Computed values

crystal; symmetry; method; remark; result
cubic CdS; F-43m; Stillinger-Weber (force field); -; unit-cell volume (8 atoms) 198.7 Å³
orthorhombic CaNiAl2 intermetallic; Cmcm; r2SCAN; -; "volume of the conventional unit cell 297.9 Å³; number of atoms in the cell 16"
CaThI6; C2/m; rVV10; -; "conventional cell volume 703.2 Å³; number of atoms in the cell 16"
orthorhombic manganese rhodium tungsten oxide (MnRh2WO8); Cmmm; PET-OMat-S (machine-learned potential); -; "conventional cell volume 268.5 Å³; number of formula units Z 2"
tetragonal Ni2CuGa intermetallic; P4/mmm; r2SCAN; -; unit-cell volume (Z = 1) 45.24 Å³
Li4Cl3Br; Pm-3m; WC; -; "unit-cell volume 138.8 Å³; number of formula units Z 1"
hexagonal tin germanide (SnGe); P6_3mc; PBEsol; -; "unit cell volume 114.2 Å³; number of formula units Z 2"
monoclinic hafnium zirconium molybdenum selenide (Hf2ZrMoSe8); C2/m; r2SCAN+rVV10; doubtful: the cell isn't fully relaxed; "unit cell volume 589.9 Å³; number of formula units Z 2; volume per atom 24.58 Å³"
rhombohedral KAg2PCl6; R3; r2SCAN; doubtful: it relaxed to a cell whose proportions differ from the given one's by over 8%; "unit cell volume (hexagonal axes) 820.4 Å³; number of atoms in the cell 30"
hexagonal tungsten molybdenum sulfide (WMoS4); P-6m2; PBE+D3(BJ); -; "unit cell volume 104.0 Å³; number of formula units Z 1; volume per atom 17.33 Å³"
trigonal lanthanum zirconium nitride (La2ZrN3); P-3m1; PET-OMAD-S (machine-learned potential); -; cell volume V (Z = 1) 93.58 Å³
monoclinic In4AlP2Sb3; C2; PET-MAD-S 1.6 (machine-learned potential); -; "volume of the unit cell 592.3 Å³; number of formula units Z 2; volume per atom 29.62 Å³"
Sn3ZnO4; Pmm2; r2SCAN+D3(BJ); -; "cell volume 136.1 Å³; number of formula units Z 1"
tetragonal strontium titanium oxide (Sr2Ti2O5); P4_2/mmc; r2SCAN; -; "unit cell volume 478.4 Å³; number of atoms in the cell 36; volume per atom 13.29 Å³"
rhombohedral Zr2Co17 intermetallic; R-3m; r2SCAN; -; "conventional cell volume (hexagonal axes, Z = 3) 686.9 Å³; volume per atom 12.05 Å³"
Ag3CrH6; C2/m; GAM; -; "unit cell volume (20 atoms) 227.0 Å³; volume per atom 11.35 Å³"
MgGeZnO3; P3m1; PBEsol; -; "volume of the conventional unit cell 157.0 Å³; number of atoms in the cell 12"
orthorhombic vanadium manganese silicide (V2Mn3Si); Cmmm; r2SCAN; -; conventional cell volume (12 atoms) 159.4 Å³
hexagonal Zr2NiSbP; P6_3/mmc; PBEsol; -; "unit cell volume (Z = 2) 179.9 Å³; volume per atom 17.99 Å³"
monoclinic La4RhPd2 intermetallic; Cm; r2SCAN; -; volume of the unit cell (28 atoms) 785.4 Å³
trigonal strontium manganese ruthenium oxide (Sr3Mn2RuO9); P-3m1; r2SCAN+U; -; unit-cell volume (Z = 1) 174.8 Å³
cubic AgGa3 intermetallic; Pm-3m; r2SCAN; -; "volume of the unit cell 70.68 Å³; number of formula units Z 1"
orthorhombic Cs2AgAuCl4F2; Fmmm; PBEsol; -; "volume of the unit cell (Z = 4) 1040 Å³; volume per atom 26.00 Å³"
TlLaThN2; I4mm; r2SCAN; -; "unit cell volume 234.4 Å³; number of formula units Z 2; volume per atom 23.44 Å³"
Zr4MnNi; I422; r2SCAN; -; volume of the unit cell (12 atoms) 230.4 Å³
L12 TaIr3; Pm-3m; PET-OMat-S (machine-learned potential); -; "unit cell volume (Z = 1) 60.43 Å³; volume per atom 15.11 Å³"
hexagonal Li2Ca2SbBi; P-6m2; SevenNet-l3i5 (machine-learned potential); -; conventional cell volume (6 atoms) 153.3 Å³
tetragonal magnesium cobalt germanide (Mg2Co2Ge); P4/mbm; HSE06; doubtful; unit cell volume (Z = 2) 159.3 Å³
trigonal rubidium barium yttrium chloride (RbBaYCl6); P-31c; r2SCAN+rVV10; -; "cell volume 625.0 Å³; number of formula units Z 2"
CsHf12RhZn3Bi4; Amm2; r2SCAN+rVV10; -; cell volume V (Z = 2) 1015 Å³
trigonal hafnium tantalum tin selenide (HfTaSnSe6); P3m1; rVV10; -; unit cell volume (Z = 1) 227.3 Å³
orthorhombic europium titanium oxide (EuTiO3); Imma; r2SCAN; -; "volume of the unit cell (20 atoms) 236.0 Å³; volume per atom 11.80 Å³"